| Crystal | Symmetry | System | Theory | Remark | Result |
|---|---|---|---|---|---|
| 4H-ZnS | - | missing Zn atom (VZn), site 2b at 1/3 2/3 0.25 | r2SCAN with HSE06 band edges | further charges may be stable | ε(-1/-2) − Ev 1.20 eV; Ec − ε(-1/-2) 2.21 eV |
| ZnInGaO4 | R3m | Be on Zn's site | HSE | further charges may be stable | ε(+3/+2) − Ev 0.35 eV; Ec − ε(+3/+2) 2.68 eV; ε(+2/0) − Ev 0.48 eV; Ec − ε(+2/0) 2.55 eV |